DFT results

r2SCAN+rVV10 run on AgRuF7 (space group P21/c) finished: formation enthalpy = -1.77 eV/atom
r²SCAN run on CoRh2Pt6 (space group Fmmm, #69) finished: formation enthalpy = -0.08 eV/atom
r²SCAN run on Li2Sb (space group P-62c, #190) finished: formation enthalpy = -0.67 eV/atom
rev-vdW-DF2 run on ordered TiS0.8Se1.2 (space group Cm, #8), 50% unlike-species pairs, Cm ordering finished: formation enthalpy = -1.28 eV/atom
r²SCAN run on Y3AsS2 (space group Immm, #71) finished: formation enthalpy = -2.14 eV/atom
r²SCAN run on ThCu2Ge2 (space group C2/m, #12) finished: formation enthalpy = -0.52 eV/atom
r²SCAN run on Pb3Sn2HgSe6 (space group C2/m, #12) finished: formation enthalpy = -0.48 eV/atom
r2SCAN+U+rVV10 run on Ta2MoO7 (space group P4/mmm, #123) finished: formation enthalpy = -2.62 eV/atom
r2SCAN+rVV10 run on CsTlAgBr3 (space group P21/m, #11) finished: formation enthalpy = -1.09 eV/atom
HSE06 run on ordered Ba0.5Sr0.5F2 (space group P4/mmm, #123) (remark: doubtful: it includes the strain energy of another functional's geometry) finished: formation enthalpy = -4.06 eV/atom
MS1 run on SrS3 (space group Aea2, #41) finished: formation enthalpy = -1.14 eV/atom
HSE06 run on RhCu6Pt (space group P-6m2, #187) finished: formation enthalpy = -0.06 eV/atom